Computed values

Bi₂O₂Se (bismuth oxyselenide) [C2/m] was studied in HSE06+D3, where its total spin moment equals 0.00 μB/formula unit.

Within DFT (r2SCAN), SmNiBC [P4/nmm] (remark: 4f moments left out) is found to have a total spin moment of 0.00 μB/formula unit.

AlB2-type chromium diboride [P6/mmm] was studied in revTPSS (remark: in its own antiferromagnetic order), where its total spin moment equals 0.00 μB/formula unit.

Within r2SCAN+rVV10, BaCoN [Cmcm] is found to have a total spin moment of 0.00 μB/formula unit.

InNiF3 [Pm-3m] was studied in PBE+U, where its total spin moment equals 0.00 μB/formula unit.

Sr₃MgFe₂O₉ [P3̄m1] was studied in vdW-DF-C09, where its total spin moment equals 0.00 μB/formula unit.

Co4InNi [P-6m2] was studied in vdW-DF (remark: another spin order may be lower), where its total spin moment equals 7.01 μB/formula unit.

Pt₄Bi₃Sb₅ [Pm] was studied in DFT (r2SCAN), where its total spin moment equals 0.00 μB/formula unit.